Simulation summary

Calculations on ScZnSb2 in Cm with r2SCAN yield a R(450 nm) of 53 %, a R(550 nm) of 57 %, a R(633 nm) of 58 % and a R(650 nm) of 58 %.
With r2SCAN, we obtain for Sc2N in P6_3mc a R(450 nm) of 27 %, a R(550 nm) of 33 %, a R(633 nm) of 36 % and a R(650 nm) of 40 %.
Calculations on Tb2CuGe6 in Amm2 with r2SCAN yield a R(450 nm) of 60 %, a R(550 nm) of 62 %, a R(633 nm) of 63 % and a R(650 nm) of 63 %.
With r2SCAN, we obtain for Y2TaPt4Si3 in P-4m2 a R(450 nm) of 43 %, a R(550 nm) of 42 %, a R(633 nm) of 39 % and a R(650 nm) of 39 %.
With r2SCAN+rVV10, we obtain for SnS in Amm2 a R(450 nm) of 46 %, a R(550 nm) of 46 %, a R(633 nm) of 45 % and a R(650 nm) of 44 %.
Calculations on ZrCu7In5 in Imm2 with r2SCAN yield a R(450 nm) of 58 %, a R(550 nm) of 54 %, a R(633 nm) of 58 % and a R(650 nm) of 59 %.
Calculations on MgAg2Ge in P4/mmm with r2SCAN yield a R(450 nm) of 68 %, a R(550 nm) of 65 %, a R(633 nm) of 62 % and a R(650 nm) of 62 %.
With r2SCAN, we obtain for Y3In2Al in P4/mmm a R(450 nm) of 62 %, a R(550 nm) of 60 %, a R(633 nm) of 62 % and a R(650 nm) of 62 %.
With r2SCAN+rVV10, we obtain for Sn2Sb2Te5 in P-3m1 a R(450 nm) of 71 %, a R(550 nm) of 67 %, a R(633 nm) of 67 % and a R(650 nm) of 67 %.
With r2SCAN, we obtain for Ba3Ag3Zn8 in Immm a R(450 nm) of 54 %, a R(550 nm) of 53 %, a R(633 nm) of 58 % and a R(650 nm) of 58 %.
With r2SCAN, we obtain for Y4Ru2Cu in R-3m a R(450 nm) of 49 %, a R(550 nm) of 56 %, a R(633 nm) of 58 % and a R(650 nm) of 58 %.
Calculations on Sc2ZnAl in Fm-3m with r2SCAN yield a R(450 nm) of 51 %, a R(550 nm) of 55 %, a R(633 nm) of 59 % and a R(650 nm) of 59 %.
With r2SCAN, we obtain for LaRe2Si2 in Imma a R(450 nm) of 50 %, a R(550 nm) of 49 %, a R(633 nm) of 49 % and a R(650 nm) of 50 %.
Calculations on MnNiPtAl in I-4m2 with r2SCAN yield a R(450 nm) of 46 %, a R(550 nm) of 48 %, a R(633 nm) of 53 % and a R(650 nm) of 54 %.
Calculations on YPd3Zn2 in P6_3/mmc with r2SCAN yield a R(450 nm) of 40 %, a R(550 nm) of 50 %, a R(633 nm) of 54 % and a R(650 nm) of 60 %.
With r2SCAN, we obtain for ScZrPd6 in P4/mmm a R(450 nm) of 68 %, a R(550 nm) of 63 %, a R(633 nm) of 59 % and a R(650 nm) of 58 %.
Calculations on TaPtAl in I4mm with r2SCAN yield a R(450 nm) of 49 %, a R(550 nm) of 52 %, a R(633 nm) of 58 % and a R(650 nm) of 58 %.
With r2SCAN, we obtain for LaSc3Al4 in Pmma a R(450 nm) of 56 %, a R(550 nm) of 55 %, a R(633 nm) of 57 % and a R(650 nm) of 57 %.
With r2SCAN+rVV10, we obtain for LaGa2Bi in P4/mmm a R(450 nm) of 63 %, a R(550 nm) of 69 %, a R(633 nm) of 76 % and a R(650 nm) of 76 %.
Calculations on SrCa2YbSb2O in I4mm with r2SCAN+rVV10 yield a R(450 nm) of 33 %, a R(550 nm) of 30 %, a R(633 nm) of 27 % and a R(650 nm) of 27 %.
With r2SCAN, we obtain for MgHfPt in Pnma a R(450 nm) of 41 %, a R(550 nm) of 39 %, a R(633 nm) of 47 % and a R(650 nm) of 49 %.
With r2SCAN+rVV10, we obtain for La6CP2S3 in C2/m a R(450 nm) of 26 %, a R(550 nm) of 23 %, a R(633 nm) of 18 % and a R(650 nm) of 17 %.
Calculations on LaNi4As3 in P4/mmm with r2SCAN yield a R(450 nm) of 40 %, a R(550 nm) of 51 %, a R(633 nm) of 51 % and a R(650 nm) of 52 %.
With r2SCAN, we obtain for La2Pd2Au in P4/mbm a R(450 nm) of 40 %, a R(550 nm) of 46 %, a R(633 nm) of 52 % and a R(650 nm) of 54 %.
With r2SCAN, we obtain for Zr2NiCu3Si4 in P-4m2 a R(450 nm) of 50 %, a R(550 nm) of 53 %, a R(633 nm) of 54 % and a R(650 nm) of 54 %.
With r2SCAN, we obtain for LaMgPd4Ga2 in R-3m a R(450 nm) of 44 %, a R(550 nm) of 58 %, a R(633 nm) of 66 % and a R(650 nm) of 69 %.
With r2SCAN, we obtain for MgInSn in I4mm a R(450 nm) of 87 %, a R(550 nm) of 88 %, a R(633 nm) of 88 % and a R(650 nm) of 88 %.
Calculations on Sc2MnAlC in P4/mmm with r2SCAN yield a R(450 nm) of 47 %, a R(550 nm) of 46 %, a R(633 nm) of 49 % and a R(650 nm) of 49 %.
Calculations on L12 NbCo3 in Pm-3m with r2SCAN yield a R(450 nm) of 69 %, a R(550 nm) of 65 %, a R(633 nm) of 66 % and a R(650 nm) of 66 %.
With r2SCAN, we obtain for TiAl5 in Cmmm a R(450 nm) of 66 %, a R(550 nm) of 64 %, a R(633 nm) of 62 % and a R(650 nm) of 63 %.
With r2SCAN, we obtain for Y6AuSe2S3 in C2/m a R(450 nm) of 38 %, a R(550 nm) of 51 %, a R(633 nm) of 58 % and a R(650 nm) of 58 %.
With r2SCAN, we obtain for TaNb2Pt3 in Pmma a R(450 nm) of 55 %, a R(550 nm) of 63 %, a R(633 nm) of 64 % and a R(650 nm) of 64 %.